Computed values

With r²SCAN, we obtain for La3Cu4Ag2 (No. 12) a Vzz(Ag) of 11.0 ×10²¹ V/m² and an asymmetry parameter of the electric field gradient at Ag of 0.16.

Calculations on Mg2ScTaN4 (No. 10) with r²SCAN yield a Vzz(Sc) of 1.12 ×10²¹ V/m², an asymmetry parameter of the electric field gradient at Sc of 0.18, a magnitude of the Sc quadrupole coupling constant of 5.95 MHz, a highest-frequency Sc NQR line of 1.27 MHz, a Vzz(Ta) of -18.8 ×10²¹ V/m² and an asymmetry parameter of the electric field gradient at Ta of 0.17.